DFT results

formula, space group, system, method, result, measured
pyrite-type osmium disulfide, Pa3̄, (110) surface plane, r²SCAN, surface energy 1.80 J/m², -
FePtAl2, Fm-3m, -, r²SCAN, lightness in the CIE L*a*b* color space 81; a* -2; b* 8; metric chroma C*ab 8, -
C10H10BrClN2OS, P-1, -, r2SCAN+rVV10, energy above the hull (EAH) 272 meV atom⁻¹; cohesive energy per atom 4.72 eV per atom; volumetric mass density 1.84 g/cm³, -
Ba₂YAlS₅, Cmc2₁, -, r2SCAN + SOC, valence-band spin splitting 0.00 meV; spin splitting ΔCB 0.00 meV, -
LaB4, P4/mbm, -, GGA-PBEsol, ΔEf -0.59 eV per atom, -
copper indium sulfide, Pnma, -, r²SCAN, energy above the hull (EAH) 66 meV atom⁻¹; cohesive energy per atom 3.62 eV per atom; volumetric mass density 5.15 g/cm³, "CuInS2 (chalcopyrite, I-42d): density = 4.75 g/cm³"
La3Rh2Ag2Si4, Immm, -, r²SCAN, lightness in the CIE L*a*b* color space 72; a* -1; b* 1; metric chroma C*ab 2, -
CoGeIrO₆, P3̄1c, -, r2SCAN+U, mean Bader effective charge QB of Co 1.53 e; mean Bader effective charge QB of Ge 2.52 e; mean Bader effective charge QB of Ir 2.23 e; mean Bader effective charge QB of O -1.05 e, -